Calculated properties

## K2PdH6 in Fm-3m, #225
DFT (LDA) results
lowest optical phonon at the zone centre (negative if imaginary): 124.1 cm⁻¹
mean electronic relative permittivity: 3.126
long-wavelength refractive index (mean over directions): 1.768
birefringence (extraordinary less ordinary index): 0.000

## CaNiAgSi2 in I-4m2, #119, on the lattice of CaNiCuSi2
DFT-r2SCAN results
lowest optical phonon at the zone centre (negative if imaginary): 131.3 cm⁻¹

## MnNi2 in Fd-3m, #227
DFT-r2SCAN results
remark: not the ground state
lowest optical phonon at the zone centre (negative if imaginary): 94.98 cm⁻¹

## La4O in Pm-3m, #221
DFT-r2SCAN results
lowest optical phonon at the zone centre (negative if imaginary): 70.19 cm⁻¹

## W4Se5Te3 in P3m1, #156
rVV10 results
lowest optical phonon at the zone centre (negative if imaginary): 13.81 cm⁻¹

## BaAu2SiSe4 in I222, #23
PET-MAD-S 1.6 (machine-learned potential) results
lowest optical phonon at the zone centre (negative if imaginary): 28.79 cm⁻¹
mean lattice thermal conductivity at 300 K: 0.920 W/(m K)
mean lattice thermal conductivity at 300 K with a single isotope of each element: 0.932 W/(m K)

## Ca2AuMg in P4/mmm, #123
DFT-PBEsol results
lowest optical phonon at the zone centre (negative if imaginary): 31.27 cm⁻¹

## TiIr2Al in I4/mmm, #139
DFT-HSE06 results
lowest optical phonon at the zone centre (negative if imaginary): 124.9 cm⁻¹

## TiRhAl2 in P-6m2, on the lattice of TiAgAl2
PET-OMAD-S (machine-learned potential) results
lowest optical phonon at the zone centre (negative if imaginary): 101.0 cm⁻¹

## SiBr3 in R-3, #148
rVV10 results
lowest optical phonon at the zone centre (negative if imaginary): 29.51 cm⁻¹

## LaYSe3 in Pnma, #62
PET-OMat-S+D3(BJ) (machine-learned potential) results
lowest optical phonon at the zone centre (negative if imaginary): 23.03 cm⁻¹

## Ti3S5Se in Cm, on the lattice of Hf3S5Se
rVV10 results
lowest optical phonon at the zone centre (negative if imaginary): -84.13 cm⁻¹

## CaLaNi in Cmcm, #63
SevenNet-l3i5 (machine-learned potential) results
lowest optical phonon at the zone centre (negative if imaginary): 38.37 cm⁻¹

## NbW4Mo in C2/m, +3% uniaxial strain along [010], other dimensions held
MACE-MPA-0 (machine-learned potential) results
lowest optical phonon at the zone centre (negative if imaginary): 139.7 cm⁻¹

## InGaAl4N3P3 in Cm, +1.5% uniaxial strain along [100]
DFT-PBEsol results
lowest optical phonon at the zone centre (negative if imaginary): 87.81 cm⁻¹

## Cs2Li3At5 in C2/m, #12, +1.2% biaxial strain in the (100) plane
PET-MAD-S 1.6 (machine-learned potential) results
remark: doubtful: it relaxed to a cell whose proportions differ from the given one's by over 8%
lowest optical phonon at the zone centre (negative if imaginary): 20.25 cm⁻¹

## La2AsTe in P4/mmm, #123
DFT-PBEsol results
lowest optical phonon at the zone centre (negative if imaginary): 62.48 cm⁻¹
resistivity from phonons at 300 K (in the basal plane): 20.73 μΩ cm
resistivity from phonons at 300 K (along c): 22.52 μΩ cm
electron-phonon coupling constant λ: 0.242
electrons' mean free path at 300 K: 10.09 nm

## Nb2CuCS2 in P3m1, #156, at 2.5 GPa
DFT-r2SCAN results
lowest optical phonon at the zone centre (negative if imaginary): 96.42 cm⁻¹

## TlAlO2 in P63/mmc, #194
vdW-DF2 results
lowest optical phonon at the zone centre (negative if imaginary): -36.57 cm⁻¹

## CuO in F-43m, #216, -1.2% uniaxial strain along [110]
MACE-MPA-0 (machine-learned potential) results
lowest optical phonon at the zone centre (negative if imaginary): 290.1 cm⁻¹

## MnIr3 in Pm-3m
DFT-r2SCAN results
lowest optical phonon at the zone centre (negative if imaginary): 98.48 cm⁻¹

## hexagonal HfB2, +0.75% biaxial strain in the (10-10) plane
DFT-PBEsol results
lowest optical phonon at the zone centre (negative if imaginary): 438.3 cm⁻¹

## LaPd2Sn in R-3m, #166
PET-OMat-S (machine-learned potential) results
lowest optical phonon at the zone centre (negative if imaginary): 48.80 cm⁻¹

## Ba6AlPbSb in P-6
PET-OMat-S (machine-learned potential) results
lowest optical phonon at the zone centre (negative if imaginary): 41.47 cm⁻¹

## CdHgZn2Se4 in Cm, #8, -2% uniaxial strain along [100]
DFT-r2SCAN results
lowest optical phonon at the zone centre (negative if imaginary): 23.23 cm⁻¹

## LaTi2Ge4 in I4/mmm, #139
DFT-PBEsol results
lowest optical phonon at the zone centre (negative if imaginary): 65.97 cm⁻¹
resistivity from phonons at 300 K (in the basal plane): 43.27 μΩ cm
resistivity from phonons at 300 K (along c): 58.63 μΩ cm
electron-phonon coupling constant λ: 0.492
electrons' mean free path at 300 K: 4.407 nm

## RbNa2MnO4 in I-4, #82
PET-OMat-S (machine-learned potential) results
lowest optical phonon at the zone centre (negative if imaginary): 70.61 cm⁻¹

## TaNi6Sn in P4/mmm, #123, -2% biaxial strain in the (110) plane
PET-OMat-S (machine-learned potential) results
lowest optical phonon at the zone centre (negative if imaginary): 117.3 cm⁻¹

## Cd3ZnSe3Te in Cm, #8, -0.75% uniaxial strain along [100]
Stillinger-Weber (force field) results
lowest optical phonon at the zone centre (negative if imaginary): 65.49 cm⁻¹

## Cu3Au-type TiIr3, -1% biaxial strain in the (001) plane
DFT-HSE06 results
lowest optical phonon at the zone centre (negative if imaginary): 133.7 cm⁻¹

## BaCaCO3F2 in P63/mmc, #194
SevenNet-0 (machine-learned potential) results
lowest optical phonon at the zone centre (negative if imaginary): 45.43 cm⁻¹

## TiCr3 in Immm, #71
DFT-r2SCAN results
lowest optical phonon at the zone centre (negative if imaginary): 211.8 cm⁻¹